Calculated properties

Within the study of a defect (r²SCAN, against HSE06's band edges), the H interstitial (H_i) in Ag2GeS3 (Cmc21) is found to have a defect formation energy for a midgap Fermi level, minimized over the allowed atomic chemical potentials of 1.07 eV.
Within the study of a defect (r²SCAN+rVV10, against HSE06's band edges, with one trapped carrier's self-interaction removed), a Li-on-Be substitution (Li_Be) in Be3H2S2Se2 (Fdd2) is found to have a defect formation energy for a midgap Fermi level, minimized over the allowed atomic chemical potentials of -0.14 eV.
Within the study of a defect (r²SCAN, against HSE06's band edges), an O-on-Zn antisite defect (O_Zn) in ordered inverse spinel O4TiZn2 is found to have a defect formation energy for a midgap Fermi level, minimized over the allowed atomic chemical potentials of 4.89 eV.
Within the study of a defect (r²SCAN, against HSE06's band edges), the Cl interstitial (Cl_i) in monoclinic Cu2GeS3 (Cc) is found to have a defect formation energy for a midgap Fermi level, minimized over the allowed atomic chemical potentials of 3.51 eV and a midgap interstitial formation energy E_form relative to the elemental phase of 2.13 eV.
A P-on-S substitution (P_S) in ordered CdTe0.25Se0.25S0.5 (I-42m) was studied in the study of a defect (r²SCAN+rVV10, against HSE06's band edges, with one trapped carrier's self-interaction removed), where its defect formation energy for a midgap Fermi level, minimized over the allowed atomic chemical potentials equals 0.88 eV.
The Cu interstitial (Cu_i) in AlCaO6TiY (Pc) was studied in the study of a defect (r²SCAN, against HSE06's band edges), where its defect formation energy for a midgap Fermi level, minimized over the allowed atomic chemical potentials equals 4.02 eV and its mid-gap formation enthalpy ΔHf of the Cu interstitial (Δμ_Cu = 0 relative to the element) equals 4.02 eV.
Within the study of a defect (r²SCAN+rVV10, against HSE06's band edges), interstitial H in CdBeTe2 (P-42c) is found to have a defect formation energy for a midgap Fermi level, minimized over the allowed atomic chemical potentials of 1.50 eV.
The Na interstitial (Na_i) in AgAsIn2S2 (I-4m2) was studied in the study of a defect (r²SCAN+rVV10, against HSE06's band edges), where its defect formation energy for a midgap Fermi level, minimized over the allowed atomic chemical potentials equals 0.90 eV and its midgap interstitial formation energy E_form relative to the elemental phase equals -1.21 eV.
Within the study of a defect (r²SCAN+rVV10, against HSE06's band edges), the Cu interstitial (Cu_i) in ordered Sn0.75Ge0.25Te (R3m) is found to have a defect formation energy for a midgap Fermi level, minimized over the allowed atomic chemical potentials of 1.33 eV and a midgap interstitial formation energy E_form relative to the elemental phase of 1.20 eV.